Fe3 Mn2 Ni3 in No. 166
functional: r2SCAN meta-GGA
total spin moment: 17.88 μB per formula unit

Ba1 Bi1 Fe1 O6 Sr1 in No. 216
functional: rVV10+U
remark: not the ground state
total spin moment: 3.48 μB per formula unit